crystal  functional  μ_spin(Yb) [Bohr magnetons]  μ_spin(Fe) [Bohr magnetons]
orthorhombic YbFO  hybrid DFT (HSE06)  0.99  3.98